First-principles data

- NiPtZn6 [P4/mmm], 1 + 1 superlattice: vdW-DF3-opt2 calculated VBM–CBM gap 0.00 eV
- Cr2Ni3Pt3 [Pmmm]: r²SCAN ρ × λ (worst axis) 11.8 ×10⁻¹⁶ Ω m², current spin polarization 45 %
- Cu₃Mn₃Te₂O₁₆ [Cm]: r2SCAN+U volume 11.1 A^3/atom
- bcc Li(110) on monoclinic Nb₂Se(001), coincidence cell 2: r2SCAN+rVV10 interfacial work of separation 1.18 J/m^2, closest atomic contact across the interface 2.41 Å, junction contact potential -0.463 eV